Simulation summary

Sc3Co2Zn in P4/mmm was studied in PBEsol+DMFT, where its electronic heat capacity coefficient γ equals 13.446 mJ/(mol K²). When NiSi2 (cubic, Fm-3m) is measured, the density is 4.89 g/cm³. Within r2SCAN meta-GGA, NiSi2 in Cmce, No. 64 is found to have an energy above hull of 76 meV/atom, a cohesive energy of 4.94 eV/atom, a states at Fermi level of 0.31 per eV per atom, an unenhanced Sommerfeld coefficient of 2.19 mJ/(mol K²) and a density of 5.03 g/cm³.